Calculations on Mn3RuSc2 (C2/m) with r²SCAN yield a C11 of 142 GPa, a C12 of 60.2 GPa, a C13 of 73.0 GPa, a C22 of 166 GPa, a C23 of 47.5 GPa and a C33 of 200 GPa. With r²SCAN, we obtain for Ba4Mg5Y (P4/mmm) a C11 of 28.2 GPa, a C12 of 15.5 GPa, a C13 of 15.8 GPa, a C33 of 29.4 GPa, a C44 of 20.2 GPa and a C66 of 23.0 GPa. Calculations on Cu4Ge4Sm3 (Immm) with r²SCAN yield a C44 of 51.4 GPa, a C55 of 70.9 GPa and a C66 of 85.0 GPa. Calculations on AsCuPdSe2 (Cmc21) with r²SCAN yield a C11 of 129 GPa, a C12 of 84.5 GPa, a C13 of 55.9 GPa, a C22 of 134 GPa, a C23 of 58.7 GPa and a C33 of 169 GPa. Calculations on La2NiRh2 (Immm) with r²SCAN yield a C44 of 3.1 GPa, a C55 of 6.1 GPa and a C66 of 27.3 GPa. With r²SCAN, we obtain for Al5BaIr2 (Immm) a C11 of 140 GPa, a C12 of 27.6 GPa, a C13 of -12.0 GPa, a C22 of 164 GPa, a C23 of 41.2 GPa and a C33 of 81.6 GPa. Calculations on Y3Pd2Al7 (R-3m) with r²SCAN yield a C11 of 180 GPa, a C12 of 51.0 GPa, a C13 of 59.1 GPa, a C33 of 203 GPa, a C44 of 66.2 GPa and a C14 of -4.6 GPa. With r²SCAN, we obtain for Al4CaIr2Rh (R-3m) a C11 of 285 GPa, a C12 of 101 GPa, a C13 of 46.0 GPa, a C33 of 111 GPa, a C44 of 63.7 GPa and a C14 of -28.8 GPa.